formula; symmetry; method; remark; result
Ni7Al intermetallic; I4/mmm, no. 139; PBEsol+SOC; -; magnetic moment 2.51 μB per formula unit
magnesium manganese oxide MgMnO3; R3c, no. 161; r2SCAN+U; -; net moment 3.0 μB/formula unit
Co3Cu intermetallic; R-3m, no. 166; r2SCAN+rVV10; other calculations of this phase find no net moment; total moment μ_tot 5.44 μB per formula unit
WVSe2Te2; P3m1, no. 156; LDA; another spin order may be lower; total magnetic moment 0.67 μB per formula unit
LiCl·H2O; Cmcm, no. 63; r2SCAN+rVV10; -; magnetic moment per formula unit 0.00 μB
hafnium titanium manganese antimonide HfTi4MnSb2; I4/mcm, no. 140; r2SCAN; the magnetic order is undecided; magnetic moment 0.51 μB/formula unit
Sr2CuSbO6; Fm-3m, no. 225; r2SCAN+U; -; magnetic moment 0.00 μB/formula unit
bismuth vanadium aluminum oxide Bi2VAlO6; P4/mmm, no. 123; r2SCAN; another spin order may be lower; magnetic moment 1.90 μB/formula unit
chromium vanadium oxide Cr5V3O16; P1, no. 1; r2SCAN+U; -; total moment μ_tot 13.00 μB per formula unit
manganese nickel silicide MnNi2Si; P4/mmm, no. 123; PBEsol; other calculations of this phase find no net moment; net moment 3.85 μB/formula unit
CoO(OH); R3m, no. 160; r2SCAN; -; magnetic moment 0.00 μB/formula unit
Bi4GeS7; P-3m1; vdW-DF-cx; -; magnetic moment per formula unit 0.00 μB
lanthanum cobalt gallium oxide La2CoGaO6; R-3, no. 148; r2SCAN+U; -; net magnetic moment 0.00 μB/formula unit
Ba3Th3MoSb2; P-62m; PBEsol; -; total magnetic moment 0.00 μB per formula unit
barium molybdenum oxide Ba3MoO6; P2_1/c, no. 14; r2SCAN; -; total spin moment per formula unit 0.00 μB
MoIrSe2Te2; P2/m, no. 10; PBEsol; another spin order may be lower; total spin moment 0.78 μB/formula unit